Computed values

compound & symmetry & theory & result \\
\hline
I6 In1 K3 O18 & P-1 & r2SCAN & E$_{hull}$ 0.0 meV/atom; cohesive energy (E$_{coh}$) 3.11 eV/atom; mass per unit volume 4.54 g cm⁻³; spin-orbit-corrected formation energy per atom -0.824 eV/atom \\
Ir1 Nb1 O6 Sr2 & P2$_{1}$/m & r2SCAN & E$_{hull}$ 31 meV/atom; cohesive energy (E$_{coh}$) 6.01 eV/atom; mass per unit volume 7.30 g cm⁻³; spin-orbit-corrected formation energy per atom -2.597 eV/atom \\
La5O4(SeO3)2Br3 & C2/m & r2SCAN & E$_{hull}$ 0.0 meV/atom; cohesive energy (E$_{coh}$) 5.61 eV/atom; mass per unit volume 5.44 g cm⁻³ \\
Ag1 Ba1 Te3 Y1 & P2$_{1}$/m & r2SCAN+rVV10 & E$_{hull}$ 8 meV/atom; cohesive energy (E$_{coh}$) 4.36 eV/atom; mass per unit volume 5.97 g cm⁻³; spin-orbit-corrected formation energy per atom -1.477 eV/atom \\